Simulation summary

Chevrel-phase Mo3Te4 / DFT (r2SCAN) / thermal pressure coefficient along the a axis at room temperature: 1.1 MPa/K / thermal pressure coefficient along the b axis at room temperature: 1.1 MPa/K / thermal pressure coefficient along the c axis at room temperature: 0.66 MPa/K
CZTS (I-42m, tetragonal) / DFT (r2SCAN) / thermal pressure coefficient along the a axis at room temperature: 2.2 MPa/K / thermal pressure coefficient along the b axis at room temperature: 2.2 MPa/K / thermal pressure coefficient along the c axis at room temperature: 2.2 MPa/K
ZnAlON (Pmc21, orthorhombic) / DFT (r2SCAN) / thermal pressure coefficient along the a axis at room temperature: 2.2 MPa/K / thermal pressure coefficient along the b axis at room temperature: 2.9 MPa/K / thermal pressure coefficient along the c axis at room temperature: 2.4 MPa/K